We ran DFT (r2SCAN) on Re2KCs3O8 (C2/m) and found that its electron effective mass along the b axis is 6.9 m0, its electron effective mass me* at 2° from c is 8.9 m0 and its conduction-band effective mass 2° off the bc-plane normal is 41 m0.
We ran HSE06 with spin-orbit coupling on silicon monoselenide (SiSe) (Cmc2_1) and found that its ΔEg (smallest vertical gap minus band gap, HSE06 with SOC) is 0.12 eV and its spin–orbit lowering of the HSE06 gap Eg is 0.01 eV.
When C15 ZrMo2 (Fd-3m) is calculated with DFT (r2SCAN), the median phonon energy weighted by contribution to the resistivity at 77 K is 19 meV.
When W3Ca2O8 (Cm) is calculated with HSE06 with spin–orbit coupling, the undoped electrical conductivity over relaxation time along the best-conducting direction at 900 K is 0.00018 ×10¹⁸ per Ω m s, the second-largest eigenvalue of the σ/τ tensor at zero doping and 900 K is 3e-05 ×10¹⁸ per Ω m s and the lowest principal conductivity over scattering time at 900 K without doping is 6.1e-06 ×10¹⁸ per Ω m s.
We ran r²SCAN with the gap of HSE06, with independent particles on SrYNiH5 (P21/m) and found that its imaginary refractive index k of the film at 193 nm is 1.35 and its optical constant n of the film at a wavelength of 193 nm is 2.06.
When beta-zinc pyrovanadate (C2/m) (-1.5% (001) biaxial strain) is calculated with hybrid DFT (HSE06), the lattice parameter a is 6.831 Å, the cell length b is 8.284 Å, the unit-cell edge length c is 5.032 Å, the ρ is 4.206 g/cm^3, the mean nearest-neighbour (NN) spacing is 1.748 Å and the shortest Zn–neighbor distance in the first coordination shell is 1.994 Å.
We ran r²SCAN+rVV10 on amorphous Si–La–O–N (30.8 at.% Si, 8.7 at.% La, 32.1 at.% O and 28.4 at.% N) (remark: a learned potential made the glass) and found that its mass density is 3.76 g/cm^3.
We ran r²SCAN shifted to the HSE06 gap on In2ZnCu2S5 (Cm) and found that its long-wavelength index of refraction is 2.63, its electronic part of the relative permittivity (εel) is 6.89, its index of refraction at 589 nm is 2.76, its Δn(λ → ∞) is 0.090, its birefringence Δn at 589 nm is 0.183 and its direct absorption edge (α = 1 μm⁻¹) is 1.26 eV.
We ran r²SCAN with spin–orbit coupling on valence-band holes in Al2Ag2GeO6 (C2/m) and found that its peak thermoelectric power factor per relaxation time at 300 K is 12 ×10¹⁰ W/(m K² s), its peak thermoelectric power factor per relaxation time at 600 K is 24 ×10¹⁰ W/(m K² s) and its peak thermoelectric power factor per relaxation time at 900 K is 34 ×10¹⁰ W/(m K² s).
When UCl3·6H2O (P2/c) is calculated with r²SCAN+rVV10, the B/G ratio is 2.74, the speed of longitudinal sound waves is 3.55 km s⁻¹, the transverse acoustic velocity is 1.76 km s⁻¹, the average sound velocity is 1.98 km s⁻¹, the θ_Debye is 261 K and the minimum lattice contribution to the thermal conductivity is 0.78 W m⁻¹ K⁻¹.
We ran r²SCAN+U and HSE06 on Ba2MnO6H6 (P2_1/c) and found that its ν of the strongest IR band is 3715 cm-1, its intensity of the strongest IR band is 610 km/mol, its total integrated IR intensity is 6567 km/mol and its maximum polar LO phonon wavenumber is 3724 cm-1.
We ran PBE0 on LiSb3O4Cl2 (Amm2) and found that its lowest zone-center optical phonon frequency (negative if imaginary) is 77.27 cm-1.
We ran hybrid DFT (HSE06) on the C–Ga complex (C_{N}–Ga_{i}) in hexagonal gallium mononitride and found that its E(+2/0) - E_VBM is 2.46 eV and its E_CBM - E(+2/0) is 0.74 eV.
We ran hybrid DFT (HSE06) on Ti2SSe3 (Pmm2) (remark: doubtful) and found that its calculated band gap is 0.24 eV.
We ran r²SCAN+rVV10 on amorphous Zn–W–O (33.3 at.% Zn, 8.3 at.% W and 58.3 at.% O) (remark: a learned potential made the glass; this method failed its lab check; its conductivities tend to be low) and found that its κ at 300 K in the Allen-Feldman model is 0.618 W m⁻¹ K⁻¹ and its coefficient of thermal diffusivity at 300 K is 0.247 mm²/s.
We ran DFT (r2SCAN) on TaUCsO6 (Imma) and found that its average Bader charge of Cs is 0.92 e, its average Bader charge of U is 3.05 e, its average Bader charge of Ta is 3.07 e and its average Bader charge of O is -1.17 e.